Calculated properties

crystal	space group	functional	average Bader volume of Ca [Å³]	average Bader volume of Au [Å³]	average Bader volume of Ge [Å³]
cubic Au6 Ca2 Ge1	Fm-3m	DFT (r2SCAN)	13.7	24.8	13.3